Simulation summary

DFT (PBE) gives ScSr2BaSe4Cl in I4/mcm a volume of the conventional unit cell of 1054 Å³, a number of atoms in the cell of 36 and a volume per atom of 29.27 Å³.

PET-OMAD-S (machine-learned potential) predicts that Zr6SiP2 in P-62m has a unit cell volume (Z = 1) of 166.1 Å³.

r2SCAN+rVV10 predicts that C18H26N2Se2Sn in C2 has a unit cell volume (98 atoms) of 967.3 Å³.

r2SCAN+D4 predicts that AuOCl in P2_1/c has a cell volume V of 234.8 Å³ and a number of formula units Z of 4.

r2SCANh predicts that L12 PdCu3 in Pm-3m has a volume of the conventional unit cell of 49.68 Å³, a number of atoms in the cell of 4 and a volume per atom of 12.42 Å³.

r2SCANh gives Sn2SrSe4 in Fdd2 (remark: it relaxed far from the starting structure) a conventional cell volume of 7000 Å³ and a number of formula units Z of 32.

r2SCAN+U gives Ba4Mo3O10 in I4/mmm a volume of the unit cell (Z = 2) of 496.7 Å³ and a volume per atom of 14.61 Å³.

r2SCANh gives RhAl7Ag8O16 in P-3m1 a unit-cell volume of 356.5 Å³ and a number of formula units Z of 1.

CHGNet 0.3.0 (machine-learned potential) gives Mn4Ni5 in I4/mmm (remark: not the ground state) a conventional cell volume of 214.2 Å³, a number of atoms in the cell of 18 and a volume per atom of 11.90 Å³.

sX-LDA gives ordered Ga0.75Al0.25As0.25Sb0.75 in Cm a volume of the unit cell of 421.6 Å³ and a number of atoms in the cell of 16.

DFT (PBE) gives Ni3Pd3FeMn in P4mm a unit cell volume (Z = 1) of 105.0 Å³ and a volume per atom of 13.12 Å³.

MACE-MPA-0 (machine-learned potential) predicts that AlB2-type YB2 in P6/mmm has a unit cell volume of 35.85 Å³ and a number of atoms in the cell of 3.

r2SCAN+rVV10 gives FeKAs in P4/nmm a unit cell volume (Z = 2) of 134.9 Å³.

PET-MAD-S 1.6 (machine-learned potential) gives In2GaP3 in Imm2 a volume of the unit cell of 285.3 Å³ and a number of atoms in the cell of 12.

PET-OMat-S (machine-learned potential) gives NbRb2Br4I2 in I4/mmm a unit cell volume of 704.5 Å³ and a number of atoms in the cell of 18.

r2SCAN meta-GGA predicts that Zn3WO6 in R3 has a volume of the unit cell (hexagonal axes, Z = 3) of 322.2 Å³ and a volume per atom of 10.74 Å³.

r2SCAN+rVV10 predicts that SnScSbS5 in P2_1/m has a cell volume V of 396.0 Å³ and a number of atoms in the cell of 16.

DFT (PBEsol) gives Ti3ZrO8 in I-42m a conventional cell volume of 242.9 Å³ and a number of atoms in the cell of 24.

MACE-MPA-0 (machine-learned potential) gives CoAg in P-6m2 a cell volume (Z = 1) of 29.46 Å³.

GFN1-xTB (tight binding) gives ZnPb4SeTe4 in I4/mmm a cell volume V of 578.0 Å³ and a number of formula units Z of 2.

r2SCAN meta-GGA gives In4ScYN6 in Cm a cell volume V (Z = 2) of 379.6 Å³ and a volume per atom of 15.82 Å³.

BLYP predicts that CuSe3Br in Pmna (remark: it relaxed far from the starting structure) has a unit cell volume of 629.6 Å³ and a number of formula units Z of 4.

r2SCAN+rVV10 gives PtMn2Te in I4/mmm a unit cell volume of 326.2 Å³ and a number of atoms in the cell of 16.

r2SCAN meta-GGA predicts that Ba4PaIr3O12 in R-3m has a cell volume (hexagonal axes, 60 atoms) of 883.8 Å³.

DFT (PBE) predicts that GeSi2O6 in C2 has a conventional cell volume of 245.8 Å³ and a number of formula units Z of 2.

r2SCAN+rVV10 predicts that PbSrO3 in Imma has a conventional cell volume of 293.4 Å³, a number of atoms in the cell of 20 and a volume per atom of 14.67 Å³.

r2SCAN+D3(BJ)-ATM predicts that Ba4SbCl5 in Immm has a volume of the conventional unit cell (20 atoms) of 754.5 Å³.

r2SCAN meta-GGA gives CuRh6Ti5 in Immm a cell volume V of 345.4 Å³, a number of formula units Z of 2 and a volume per atom of 14.39 Å³.

HSE06 hybrid DFT gives KErPo2 in P63/mmc a conventional cell volume of 304.3 Å³ and a number of formula units Z of 2.

PET-MAD-S 1.6 (machine-learned potential) predicts that WC2 in P6_222 has a cell volume of 78.63 Å³ and a number of atoms in the cell of 9.

DFT (PBEsol) gives CsI2 in C2/m a unit cell volume of 623.8 Å³ and a number of atoms in the cell of 12.

GAM predicts that SnNi2S3 in P-3m1 (remark: doubtful: it relaxed to a cell whose proportions differ from the given one's by over 8%) has a unit cell volume (12 atoms) of 246.4 Å³ and a volume per atom of 20.54 Å³.